Calculated properties

Crystal	Space group	System	Theory	Result
R-3m KDyS2(0001) on Pmn21 Ag3PSe4(010)	-	-	r2SCAN+rVV10	work of separation per unit area 0.352 J m-2; d_min (film–substrate) 3.40 Å; interface dipole (ID) -2.41 eV
coesite (silica)	C2/c	at T = 300 K	DFT (r2SCAN)	cubic force at classical thermal amplitudes (% of harmonic) 13; four-phonon share of heat-carrying phonon scattering in per cent 18; percentage contribution of tunneling to thermal conductivity 7